Computed values

* filled skutterudite CeRu₄P₁₂: DFT (r2SCAN) electron effective mass 3.70 m_0